Calculated properties

Ca5Al2P6 in Pbam / DFT (r2SCAN) / ∂E$_g$/∂p -6.3 meV/GPa / calculated volume deformation potential of the band gap a$_V$ 0.40 eV / calculated rate of change of the minimum vertical gap with the natural logarithm of volume 0.43 eV / bulk modulus B 62.7 GPa
SrLaAsS in R3m / r2SCAN+rVV10 / ∂E$_g$/∂p -43.2 meV/GPa / calculated volume deformation potential of the band gap a$_V$ 2.54 eV / calculated rate of change of the minimum vertical gap with the natural logarithm of volume 2.52 eV / bulk modulus B 58.8 GPa
NH4TcO4 in I41/a / r2SCAN+rVV10 / ∂E$_g$/∂p -33.7 meV/GPa / calculated volume deformation potential of the band gap a$_V$ 0.90 eV / calculated rate of change of the minimum vertical gap with the natural logarithm of volume 0.90 eV / bulk modulus B 26.7 GPa
AlCsHSb in R3m / r2SCAN+rVV10 / ∂E$_g$/∂p -20.5 meV/GPa / calculated volume deformation potential of the band gap a$_V$ 0.59 eV / calculated rate of change of the minimum vertical gap with the natural logarithm of volume -4.76 eV / bulk modulus B 28.9 GPa
Bi$_2$S$_5$Sn$_2$ in P$\bar{3}$m1 / r2SCAN+rVV10 / ∂E$_g$/∂p -76.7 meV/GPa / calculated volume deformation potential of the band gap a$_V$ 2.96 eV / calculated rate of change of the minimum vertical gap with the natural logarithm of volume 2.56 eV / bulk modulus B 38.6 GPa
Be$_2$SeTe in P$\bar{4}$m2 / DFT (r2SCAN) / ∂E$_g$/∂p -29.5 meV/GPa / calculated volume deformation potential of the band gap a$_V$ 2.00 eV / calculated rate of change of the minimum vertical gap with the natural logarithm of volume 2.00 eV / bulk modulus B 67.7 GPa
AgPd2S3 in P-3m1 / DFT (r2SCAN) / ∂E$_g$/∂p -20.9 meV/GPa / calculated volume deformation potential of the band gap a$_V$ 1.37 eV / calculated rate of change of the minimum vertical gap with the natural logarithm of volume 2.05 eV / bulk modulus B 65.8 GPa
F$_5$SVZn in P$\bar{1}$ / r2SCAN+U / ∂E$_g$/∂p 70.5 meV/GPa / calculated volume deformation potential of the band gap a$_V$ -0.44 eV / calculated rate of change of the minimum vertical gap with the natural logarithm of volume -0.44 eV / d(log moment)/d(log volume) 0.02 / bulk modulus B 6.2 GPa
B$_3$BiCd$_4$O$_{10}$ in Cm / DFT (r2SCAN) / ∂E$_g$/∂p 19.5 meV/GPa / calculated volume deformation potential of the band gap a$_V$ -2.29 eV / calculated rate of change of the minimum vertical gap with the natural logarithm of volume -3.35 eV / bulk modulus B 117 GPa
CoO$_5$Sr$_3$ in I4/mcm / r2SCAN+U / ∂E$_g$/∂p -12.0 meV/GPa / calculated volume deformation potential of the band gap a$_V$ 1.05 eV / calculated rate of change of the minimum vertical gap with the natural logarithm of volume 1.21 eV / d(log moment)/d(log volume) 0.07 / bulk modulus B 87.1 GPa
wurtzite-kesterite Ag$_2$S$_4$SiZn / DFT (r2SCAN) / ∂E$_g$/∂p 48.9 meV/GPa / calculated volume deformation potential of the band gap a$_V$ -3.27 eV / calculated rate of change of the minimum vertical gap with the natural logarithm of volume -3.12 eV / bulk modulus B 66.8 GPa
Y3O2F5 in Pnma / DFT (r2SCAN) / ∂E$_g$/∂p 42.3 meV/GPa / calculated volume deformation potential of the band gap a$_V$ -4.59 eV / calculated rate of change of the minimum vertical gap with the natural logarithm of volume -4.59 eV / bulk modulus B 108 GPa
MnCr2S4 in C2/m / DFT (r2SCAN) / ∂E$_g$/∂p -42.5 meV/GPa / calculated volume deformation potential of the band gap a$_V$ 2.97 eV / calculated rate of change of the minimum vertical gap with the natural logarithm of volume 3.59 eV / d(log moment)/d(log volume) 0.35 / bulk modulus B 70.1 GPa
NaP$_2$S$_6$Sb in P2$_1$ / DFT (r2SCAN) / ∂E$_g$/∂p -61.9 meV/GPa / calculated volume deformation potential of the band gap a$_V$ 1.01 eV / calculated rate of change of the minimum vertical gap with the natural logarithm of volume 0.91 eV / bulk modulus B 16.4 GPa
C$_{14}$H$_{12}$N$_4$PbS$_2$ in Pc / r2SCAN+rVV10 / ∂E$_g$/∂p -110 meV/GPa / calculated volume deformation potential of the band gap a$_V$ 1.30 eV / calculated rate of change of the minimum vertical gap with the natural logarithm of volume 0.89 eV / bulk modulus B 11.8 GPa
Ca$_4$MnN$_4$ in Pnma / DFT (r2SCAN) / ∂E$_g$/∂p -5.1 meV/GPa / calculated volume deformation potential of the band gap a$_V$ 0.34 eV / calculated rate of change of the minimum vertical gap with the natural logarithm of volume 0.34 eV / d(log moment)/d(log volume) 0.47 / bulk modulus B 67.2 GPa
H$_3$O$_8$VY$_3$ in P2$_1$/m / r2SCAN+U / ∂E$_g$/∂p -14.3 meV/GPa / calculated volume deformation potential of the band gap a$_V$ 1.75 eV / calculated rate of change of the minimum vertical gap with the natural logarithm of volume 1.72 eV / d(log moment)/d(log volume) 0.28 / bulk modulus B 123 GPa
CrLaN$_4$Y in P2$_1$/m / DFT (r2SCAN) / ∂E$_g$/∂p 0.1 meV/GPa / calculated volume deformation potential of the band gap a$_V$ -0.01 eV / calculated rate of change of the minimum vertical gap with the natural logarithm of volume -0.13 eV / bulk modulus B 102 GPa
Co$_2$K$_6$O$_5$ in P4$_2$/mnm / r2SCAN+U / ∂E$_g$/∂p 83.9 meV/GPa / calculated volume deformation potential of the band gap a$_V$ -3.38 eV / calculated rate of change of the minimum vertical gap with the natural logarithm of volume -3.40 eV / d(log moment)/d(log volume) 0.10 / bulk modulus B 40.3 GPa
MoNaO$_8$P$_2$ in P2$_1$2$_1$2$_1$ / r2SCAN+U / ∂E$_g$/∂p 27.1 meV/GPa / calculated volume deformation potential of the band gap a$_V$ -0.74 eV / calculated rate of change of the minimum vertical gap with the natural logarithm of volume -0.70 eV / d(log moment)/d(log volume) -0.04 / bulk modulus B 27.4 GPa
BMgO$_5$V$_2$ in Pbam / r2SCAN+U / ∂E$_g$/∂p 3.7 meV/GPa / calculated volume deformation potential of the band gap a$_V$ -0.65 eV / calculated rate of change of the minimum vertical gap with the natural logarithm of volume -0.76 eV / d(log moment)/d(log volume) 0.28 / bulk modulus B 175 GPa
MnTe$_2$Zn in P$\bar{4}$m2 / r2SCAN+rVV10 / ∂E$_g$/∂p -35.4 meV/GPa / calculated volume deformation potential of the band gap a$_V$ 1.65 eV / d(log moment)/d(log volume) 0.21 / bulk modulus B 46.6 GPa
C$_6$H$_{12}$CuN$_2$O$_8$ in Fdd2 / r2SCAN+rVV10 / ∂E$_g$/∂p -75.9 meV/GPa / calculated volume deformation potential of the band gap a$_V$ 2.01 eV / calculated rate of change of the minimum vertical gap with the natural logarithm of volume 2.01 eV / bulk modulus B 26.5 GPa
cervantite (O$_2$Sb) / DFT (r2SCAN) / ∂E$_g$/∂p 40.7 meV/GPa / calculated volume deformation potential of the band gap a$_V$ -4.33 eV / calculated rate of change of the minimum vertical gap with the natural logarithm of volume -4.53 eV / bulk modulus B 107 GPa; vs expt.: bulk modulus = 143 GPa (α)